* Ca<sub>3</sub>YAg<sub>4</sub> (space group P4/mmm): DFT (r2SCAN) unit cell volume (8 atoms) 198.0 Å³
* Rb<sub>4</sub>CuSi<sub>2</sub>O<sub>7</sub> (space group P-1): r2SCAN+U unit cell volume (14 atoms) 259.1 Å³
* Ag<sub>2</sub>Au (space group P-3m1): r2SCAN-L unit cell volume 53.47 Å³, number of formula units Z 1
* CsTl<sub>2</sub>Fe<sub>3</sub>O<sub>6</sub> (space group P321): r2SCAN+rVV10 unit cell volume (Z = 2) 395.3 Å³, volume per atom 16.47 Å³
* Cs<sub>2</sub>SnI<sub>6</sub> (space group Fm-3m): AM05 unit cell volume (Z = 4) 1700 Å³, volume per atom 47.22 Å³
* Ag<sub>3</sub>HgNbO<sub>4</sub> (space group P1): DFT (r2SCAN) unit cell volume (Z = 1) 145.9 Å³, volume per atom 16.21 Å³
* Sr<sub>2</sub>ScO<sub>3</sub> (space group Immm): DFT (r2SCAN) unit cell volume 192.4 Å³, number of atoms in the cell 12
* BaSrAl<sub>2</sub>F<sub>10</sub> (space group C2): DFT (r2SCAN) unit cell volume 432.0 Å³, number of formula units Z 2, volume per atom 15.43 Å³
* BaLa<sub>2</sub>Co (space group R3m): HSE12s unit cell volume (hexagonal axes) 454.6 Å³, number of formula units Z 3
* Ag<sub>3</sub>Cu<sub>3</sub>Sn<sub>2</sub> (space group Pmm2): PET-OMat-S (machine-learned potential) unit cell volume 136.6 Å³, number of formula units Z 1
* YPt2Pd (space group P4/mmm): DFT (r2SCAN) unit cell volume 68.75 Å³, number of atoms in the cell 4
* V<sub>2</sub>BO<sub>4</sub> (space group Imm2): DFT (PBE) unit cell volume 232.4 Å³, number of atoms in the cell 28